SmV2O6(IO3) (Pbcm); r²SCAN (remark: 4f moments left out); magnetic moment: 0.00 μB/formula unit
RbNiInCl6 (P312, No. 149); PBEsol+SOC; magnetic moment: 2.00 μB/formula unit
cobaltous chloride (I-42d, No. 122); GGA-PBE (remark: not the ground state); magnetic moment: 3.0 μB/formula unit
Mn2Pd (Cmmm, No. 65); r²SCAN; magnetic moment: 0.00 μB/formula unit
NaScSe2 (R-3m, No. 166); r2SCAN+rVV10; magnetic moment: 0.00 μB/formula unit
SrAuSnF7 (Pma2, No. 28); r²SCAN; magnetic moment: 0.00 μB/formula unit
Cr4Pd2B (Fd-3m); GGA-PBE (remark: another spin order may be lower); magnetic moment: 2.30 μB/formula unit
LiVO2 (Cmc21); r2SCAN+U; magnetic moment: 0.00 μB/formula unit
Zn8CrTa15N32 (P1, No. 1); r²SCAN (remark: the magnetic order is undecided); magnetic moment: 1.00 μB/formula unit
Sc3Zr3In2 (R-3m, No. 166); r²SCAN (remark: the magnetic order is undecided); magnetic moment: 0.00 μB/formula unit
NpSe3 (P21/m, No. 11); r2SCAN+rVV10 (remark: the magnetic order is undecided); magnetic moment: 0.00 μB/formula unit
BaPd2Si2 (P4/nmm, No. 129); r²SCAN; magnetic moment: 0.00 μB/formula unit